| crystal | symmetry | case | method | remark | result |
|---|---|---|---|---|---|
| LaCrOS2 | Pnma, no. 62 | - | r²SCAN | - | abs(CQ) for Cr 15.2 MHz; highest NQR transition frequency for Cr 7.70 MHz; O-site Vzz 3.66 ×10²¹ V/m²; EFG asymmetry (O) 0.37; abs(CQ) for O 2.26 MHz; highest NQR transition frequency for O 0.662 MHz |
| Li2BaSnSTeSe2 | Cm, no. 8 | - | HSE06 | - | average Sn-site bond length (4 nearest neighbors) 2.545 angstrom |
| La3AsS6 | Cmc2_1, no. 36 | - | r2SCAN+rVV10 | - | shear modulus 18.9 GPa; Young's modulus of elasticity 50.1 GPa; Poisson's ratio 0.32; D_calc 4.20 g cm⁻³; inverse volume compressibility 46.1 GPa; AU 0.63 |
| La2CoPtO6 | R-3, no. 148 | - | r2SCAN+U | - | me* (∥ ab) 2.5 m_e; electron effective mass along the c axis 2.5 m_e |
| La2Pt2GeAs | P-6m2, no. 187 | - | r²SCAN | - | La 5d projected DOS at the Fermi level (states/eV per La atom) 0.44; La 4f projected DOS at the Fermi level (states/eV per La atom) 0.068; Pt 5d projected DOS at the Fermi level (states/eV per Pt atom) 0.32; Ge 4s projected DOS at the Fermi level (states/eV per Ge atom) 0.015; Ge 4p projected DOS at the Fermi level (states/eV per Ge atom) 0.84; As 4s projected DOS at the Fermi level (states/eV per As atom) 0.010 |
| VRhIrPt | Pmmm | - | r²SCAN | - | V-site Vzz 0.85 ×10²¹ V/m²; EFG asymmetry (V) 0.84; abs(CQ) for V 1.06 MHz; highest NQR transition frequency for V 0.210 MHz; Rh-site Vzz 1.65 ×10²¹ V/m²; EFG asymmetry (Rh) 0.70 |
| Co4AgAl5 | P4/mmm, no. 123 | - | r²SCAN | doubtful | N(E) within ~0.2 eV of EF 0.454 states/eV per atom |
| Mn2FeIr | I-4m2, no. 119 | 193Ir Mössbauer spectrum | r²SCAN | - | isomeric shift of iridium referred to Ir metal 1.03 mm/s |
| Cd7Sb2Te4 (001) surface | C2/c, no. 15 | - | r2SCAN+rVV10 | perhaps lowered by a distortion | specific surface energy 0.4 J/m2 |
| amorphous Sb17Ge9Se74 | - | - | r2SCAN+rVV10 | a learned potential made the glass | material density 4.63 g cm⁻³ |
| Sc2RhAu | P4/mmm, no. 123 | - | r²SCAN | - | CIE 1976 lightness 69; a* 11; b* (CIELAB color) 16; CIELAB chroma C* 19 |
| DyNiP | P6_3/mmc, no. 194 | - | r²SCAN | - | first moment of the normalized dysprosium partial phonon density of states 104 1/cm; first moment of the normalized nickel partial phonon density of states 183 1/cm; first moment of the normalized phosphorus partial phonon density of states 293 1/cm |
| Y6P2TeSe3 | C2/m | - | r²SCAN | - | bare plasma frequency ωpl 2.65 eV; vF,rms 4.74 ×10⁵ m/s; ρ·λ 35.5 ×10⁻¹⁶ Ω m²; minimum unscreened plasma frequency 1.90 eV; largest intraband plasma frequency 3.48 eV; best-axis ρλ 22.0 ×10⁻¹⁶ Ω m² |
| Zr4Au3In | P4/mmm, no. 123 | - | PBEsol | - | lattice parameter a 4.304 angstrom; c-axis length 8.381 angstrom; D_calc 11.45 g cm⁻³; ⟨dNN⟩ 2.980 angstrom |
| IrIn (010) surface | C2/m, no. 12 | 8.9 Å thin film | r2SCAN+SOC | - | N(E) within ~0.2 eV of EF 0.705 states/eV per atom |
| ML MoSSe (S side down)/VTe2 interface | - | - | r2SCAN+rVV10 | - | unrelaxed interfacial cleavage energy 0.291 J/m2; interface distance d 3.502 angstrom; contact work function 4.833 eV; vacuum-level shift ΔE_vac upon sheet adsorption -0.587 eV |
| TaIrNiZn | I-4m2, no. 119 | Pt atom occupying an Ir lattice site (PtIr), substitution level 1/8 | PBEsol+DMFT | - | long-time d-shell moment in the paramagnet (maximum over sites) 0.111 μ_B; largest instantaneous d-shell magnetic moment 1.021 μ_B |
| Fe3NiPt12 | P4/mmm, no. 123 | - | r2SCAN with spin–orbit coupling | - | MAE per unit volume -1.19 MJ/m³; magnetic anisotropy energy (MAE) -0.43 meV per magnetic atom; magnetization due to electron spin 0.78 T |
| V4GaC3 | P6_3/mmc, no. 194 | - | r²SCAN | - | Ga-site Vzz -12.9 ×10²¹ V/m²; EFG asymmetry (Ga) 0.00; abs(CQ) for Ga 53.3 MHz; highest NQR transition frequency for Ga 26.7 MHz |
| KBi2Cl8 | Cmmm, no. 65 | - | r2SCAN+rVV10 | - | N(EF) including spin-orbit coupling 0.04 per eV per atom |
| SnGe5S2Se4 | C2/m, no. 12 | - | r²SCAN | - | enthalpy of formation -0.2 eV/atom |
| Ag2PuF6 | Immm, no. 71 | - | r2SCAN+U | - | E_hull 16 meV per atom; D_calc 7.05 g cm⁻³ |
| MnInF3 | Ama2, no. 40 | - | r2SCAN+U | - | energy offset ΔE to the next same-spin valence band 0.02 eV |
| AuZnGa | F-43m | - | r²SCAN | metallic, and in good metals electrons carry most of the heat | bulk/shear modulus ratio 8.31; longitudinal elastic wave velocity (vl) 3.37 km/s; shear wave velocity 1.08 km/s; Debye velocity 1.24 km/s; Debye temp. 139 K; theoretical minimum κL 0.44 W/(m·K) |